Simulation summary

[PBEsol] HgBr3 (C2): unit cell volume (16 atoms) = 569.7 Å³, volume per atom = 35.60 Å³
[HSE06] Y2ZnGeN4 (I-4): unit cell volume (16 atoms) = 231.5 Å³, volume per atom = 14.47 Å³
[r2SCAN] Ge31Si (P-42m, No. 111): unit cell volume = 727.7 Å³, number of atoms in the cell = 32
[PBEsol] CuIn4 (C2/m, No. 12): unit cell volume (10 atoms) = 223.6 Å³
[PBEsol] Li3P2 (Immm): unit cell volume (Z = 2) = 147.7 Å³, volume per atom = 14.77 Å³
[HSE06] Ba3Ir2O9 (P-6m2, No. 187): unit cell volume (Z = 2) = 420.6 Å³
[r2SCAN] BaSr2Ag (Pnma, No. 62): unit cell volume = 728.3 Å³, number of atoms in the cell = 16
[PBEsol] CaYAu2Sn2 (P-3m1, No. 164): unit cell volume = 139.7 Å³, number of atoms in the cell = 6
[r2SCAN] Pb4SnSe5 (C2/m): unit cell volume = 580.9 Å³, number of atoms in the cell = 20
[r2SCAN+rVV10] Al2SnO5 (P21/c, No. 14): unit cell volume = 622.1 Å³, number of atoms in the cell = 64
[PBEsol] Ba2FeNbO6 (I4/mmm, No. 139): unit cell volume (20 atoms) = 264.2 Å³
[PBEsol] ZnSnO3 (C2/m, No. 12): unit cell volume = 245.4 Å³, number of atoms in the cell = 20
[SevenNet-0 (machine-learned potential)] HfNi3 (R-3m): unit cell volume (hexagonal axes, Z = 9) = 462.6 Å³
[MACE-MPA-0+D3(BJ) (machine-learned potential)] AuZnInSe3 (Cm, No. 8): unit cell volume (Z = 2) = 310.1 Å³
[HSE06] Li3Ag2AuAt6 (P31m, No. 157): unit cell volume (Z = 1) = 450.1 Å³, volume per atom = 37.50 Å³
[SevenNet-l3i5 (machine-learned potential)] FeIr2Rh (I-4m2): unit cell volume (8 atoms) = 109.9 Å³, volume per atom = 13.74 Å³
[r2SCAN+U] 2H-YCuO2 (P63/mmc): unit cell volume = 122.8 Å³, number of formula units Z = 2, volume per atom = 15.35 Å³
[PBEsol] alpha-Bi2Mo3O12: unit cell volume (Z = 4) = 943.8 Å³
[r2SCAN] Na2Li2CaP2 (R-3m): unit cell volume (hexagonal axes) = 407.9 Å³, number of formula units Z = 3, volume per atom = 19.42 Å³
[PBEsol] LaNiSi (I41md, No. 109): unit cell volume (12 atoms) = 236.7 Å³, volume per atom = 19.72 Å³
[r2SCAN+D3(BJ)] Hf2SnSe5Te (Cm): unit cell volume (Z = 2) = 487.9 Å³
[vdW-DF3-opt2] Ca4LaO(BO3)3 (Cm): unit cell volume = 461.9 Å³, number of atoms in the cell = 36
[LDA] rocksalt SnSe (Fm-3m, No. 225): unit cell volume (8 atoms) = 205.1 Å³, volume per atom = 25.64 Å³
[PBEsol] Sr2PbTiO6 (I4/m, No. 87): unit cell volume (20 atoms) = 263.5 Å³